[r2SCAN+U] CoF3 (space group Pnma): magnetic moment = 0.00 μB/formula unit
[DFT-r2SCAN] Ag₂BeGeTe₄ (space group I4̄2m): net moment = 0.00 μB/formula unit